| compound | space group | system | theory | remark | result |
|---|---|---|---|---|---|
| Ga5PN3Sb | Imm2 | - | PBEsol | - | lowest optical phonon at the zone centre (negative if imaginary) 23.28 cm⁻¹ |
| trigonal CNSn₂Ti₄ | P-3m1, #164 | - | r2SCAN | - | field gradient Vzz (Sn) -28.6 ×10²¹ V/m²; field gradient's asymmetry (Sn) 0.00; field gradient Vzz (C) 0.13 ×10²¹ V/m²; field gradient's asymmetry (C) 0.00; field gradient Vzz (N) -0.35 ×10²¹ V/m²; field gradient's asymmetry (N) 0.00 |
| hexagonal ordered RbCuSe₀.₅S₀.₅ | P-6m2, #187 | - | r2SCAN+rVV10 | - | density 4.68 g/cm³; energy above competing phases 39 meV/atom; cohesive energy 3.40 eV/atom |
| tetragonal hafnium platinum silicide HfPt₅Si | P4/mmm, #123 | - | r2SCAN | - | theoretical band gap 0.00 eV |
| trigonal ordered Mg₀.₅Cd₀.₅S | P3m1, #156 | uniaxial strain ε = -1% along [1-100] | PBEsol | without LO-TO splitting | top optical phonon 330 cm⁻¹ |
| monoclinic rubidium potassium zinc oxide Rb₂K₄Zn₂O₅ | C2/m, #12 | - | r2SCAN | - | distance to the next valence band 0.03 eV |
| wurtz-kesterite Li₂S₄SnZn | - | electron transport | r2SCAN with spin–orbit coupling | - | Seebeck coefficient at 600 K (doping 1e+18 per cm³) -524 μV/K; Seebeck coefficient at 600 K (doping 1e+19 per cm³) -331 μV/K; Seebeck coefficient at 600 K (doping 1e+20 per cm³) -179 μV/K; Seebeck coefficient at 600 K (doping 1e+21 per cm³) -100 μV/K |
| trigonal C₂Hf₃ScTe₂ | P-3m1, #164 | P-3m1-ordered, unlike-pair fraction 17% | HSE06 | doubtful: it includes the strain energy of another functional's geometry | energy relative to the P3m1 order -0.318 meV/atom |
| orthorhombic barium terbium cadmium sulfide Ba₄Tb₂Cd₃S₁₀ | Cmc2₁, #36 | - | r2SCAN+rVV10 | - | mean Bader charge (Ba) 1.49 e; mean Bader charge (Tb) 1.96 e; mean Bader charge (Cd) 0.88 e; mean Bader charge (S) -1.25 e |
| orthorhombic scandium chromium tungsten oxide Sc₄Cr₅WO₂₄ | Cmm2, #35 | - | r2SCAN | - | shear modulus 19 GPa; Young's modulus 43 GPa |
| orthorhombic zirconium molybdenum tungsten silicide Zr₃MoW₂Si₃ | Amm2, #38 | - | r2SCAN+D3(BJ) | - | volume 16.5 Å³ per atom |
| hexagonal titanium monosulfide | P-6m2, #187 | at p = 8 GPa | LAK | - | density of states within about 0.2 eV of the Fermi level 0.141 states/eV per atom |
| monoclinic Ni-Pt compound Ni₆Pt | C2/m, #12 | - | r2SCAN | - | electrons per atom (filled shells, Ni 3d) 8.8; band centre from the Fermi level (filled shells, Ni 3d) -2.30 eV; electrons per atom (filled shells, Pt 5d) 9.0; band centre from the Fermi level (filled shells, Pt 5d) -4.16 eV |
| rhombohedral NaSSeY | R3m, #160 | - | PBEsol | - | static permittivity 13.7 |
| monoclinic calcium pyrovanadate | C2/m, #12 | vanadium-on-calcium antisite defect | HSE06 | - | transition level above valence band (+1/0) 3.74 eV; transition level below conduction band (+1/0) 1.04 eV |
| monoclinic potassium manganese bromide K₂MnBr₄ | P2₁/m, #11 | - | r2SCAN+U+rVV10 | - | mean Bader charge (K) 0.86 e; mean Bader charge (Mn) 1.28 e; mean Bader charge (Br) -0.75 e |
| triclinic C₇H₆BFO₂ | P-1, #2 | - | r2SCAN+rVV10 | - | energy above hull 257 meV/atom; cohesive energy 5.27 eV/atom; density 1.59 g/cm³ |
| hexagonal Zr-Rh-In compound Zr₃Rh₂In₃ | P-62m, #189 | - | r2SCAN | - | absorption of a small sphere in water (400 to 700 nm) 14 μm²/μm³; absorption of a small sphere in water (700 to 1350 nm) 4.1 μm²/μm³ |
| tetragonal Mg-Ir-Al compound MgIr₅Al₄ | P4/mmm, #123 | - | r2SCAN | - | electrons per atom (filled shells, Ir 5d) 8.3; band centre from the Fermi level (filled shells, Ir 5d) -3.43 eV; electrons per atom (filled shells, Al 3p) 2.2; band centre from the Fermi level (filled shells, Al 3p) -5.12 eV |
| tetragonal uranium rhodium germanide URh₂Ge₂ | I4/mmm, #139 | - | r2SCAN | - | net moment 0.00 μB per atom |
| orthorhombic ordered Hg₀.₅Zn₀.₅Se | Pna2₁, #33 | - | r2SCAN with spin–orbit coupling | The undoped crystal's own electrons and holes change the coefficient by 10 μV/K or more up to 10¹⁸ per cm³ at 600 K and up to 10¹⁹ at 900 K, and the second set's often at heavier doping and lower temperature too. Those values, of which some even have their sign reversed, hang on the gap, and on giving electrons and holes the same relaxation time. r2SCAN usually makes a gap too narrow. HSE06 gives these bands a gap of 0.97 eV | undoped conductivity over relaxation time (600 K) 0.039 ×10¹⁸ per Ω m s; undoped conductivity over relaxation time (900 K) 0.30 ×10¹⁸ per Ω m s |
| orthorhombic silver tin telluride Ag₂SnTe₃ | Imm2, #44 | - | r2SCAN+rVV10 | - | reflectance (450 nm) 33 %; reflectance (550 nm) 27 %; reflectance (633 nm) 26 %; reflectance (650 nm) 27 % |
| monoclinic yttrium copper telluride Y₃CuTe₂ | C2/m, #12 | - | r2SCAN+rVV10 | - | bulk modulus 63 GPa |
| orthorhombic Ta-Pt compound TaPt₂ | Cmcm, #63 | - | PBEsol | - | density of states within about 0.2 eV of the Fermi level 0.442 states/eV per atom; Drude plasma energy (mean over directions) 4.176 eV; resistivity times mean free path, ρλ (mean over directions) 15.77 10⁻¹⁶ Ω m² |
| La3AuIn2 | P4/mmm | - | r2SCAN | - | reflectance (450 nm) 56 %; reflectance (550 nm) 61 %; reflectance (633 nm) 62 %; reflectance (650 nm) 61 % |
| monoclinic magnesium tin selenide MgSn₅Se₆ | C2/m, #12 | strained +1.8% in shear between [100] and [010] | PBEsol | - | energy relative to the unstrained cell 0.788 meV/atom; shear stress 0.549 GPa |
| amorphous Hf₃₃.₃₃O₆₆.₆₇ | - | lutetium at the hafnium position, averaged over sites, E_F − E_v = 0, μ(Lu) = E(hcp Lu) and μ(Hf) = E(hcp Hf) per atom | r2SCAN | the same calculation in HSE06 failed its lab check; a learned potential made the glass | formation energy (charge 0) 2.37 eV; formation energy (charge -1) 2.67 eV |
| orthorhombic hafnium titanium silicide HfTiSi | Pnma, #62 | (010) surface, 7.3 Å thick layer | HSE06 | - | work function 3.75 eV |
| rhombohedral thallium strontium chromium oxide Tl₂SrCr₂O₈ | R-3m, #166 | - | r2SCAN | - | shear modulus 7.7 GPa; Young's modulus 21.8 GPa; Poisson ratio 0.41; density 5.89 g/cm³; hydrostatic bulk modulus 39.9 GPa; universal anisotropy index 4.9 |
| tetragonal thorium nitride iodide | P4/nmm, #129 | electron transport | HSE06 with spin–orbit coupling | - | highest power factor over relaxation time (300 K) 9.1 ×10¹⁰ W/(m K² s); highest power factor over relaxation time (600 K) 26 ×10¹⁰ W/(m K² s); highest power factor over relaxation time (900 K) 46 ×10¹⁰ W/(m K² s) |
| tetragonal zirconium ruthenium rhodium boride ZrRu₂RhB | P4/mmm, #123 | - | r2SCAN | - | states at the Fermi level 0.34 per eV per atom |
| wurtzite indium nitride | - | uniaxial strain ε = -2.4% along [11-20] | AM05 | - | energy relative to the unstrained cell 4.336 meV/atom; uniaxial stress, positive in tension -3.725 GPa |